First-principles data

Compound	Symmetry	Theory	Result
Zn2AlSbTe2	Imm2	r2SCAN+rVV10	unit cell volume (12 atoms) 342.0 Å³
C3Ge3Si4	Cm	DFT (r2SCAN)	unit cell volume (20 atoms) 285.7 Å³
cubic Laves phase Cr2Ti	-	HSEsol	unit cell volume (Z = 8) 304.1 Å³
AsCuZn2	Fm-3m	DFT (LDA)	unit cell volume 230.9 Å³; number of atoms in the cell 16; volume per atom 14.43 Å³
ordered Ga0.5Al0.5P	P3m1	DFT (PBE)	unit cell volume (4 atoms) 83.49 Å³
ordered Zr0.25Ti0.75N	Pm-3m	MACE-MPA-0 (machine-learned potential)	unit cell volume (8 atoms) 83.18 Å³; volume per atom 10.40 Å³
Mg2SnTe4	I-42m	rVV10	unit cell volume 510.1 Å³; number of atoms in the cell 14
hexagonal-diamond Ge	-	GFN1-xTB (tight binding)	unit cell volume (4 atoms) 97.31 Å³; volume per atom 24.33 Å³
Li2PbGeS4	I-42m	vdW-DF3-opt2	unit cell volume (Z = 2) 330.9 Å³
Mg4Ni2PtO8	C2/m	r2SCAN+U	unit cell volume 296.1 Å³; number of atoms in the cell 30
Al4GePd3	R-3m	DFT (r2SCAN)	unit cell volume (hexagonal axes) 397.9 Å³; number of formula units Z 3; volume per atom 16.58 Å³
CaCu2In	R-3m	DFT (LDA)	unit cell volume (hexagonal axes, 12 atoms) 232.8 Å³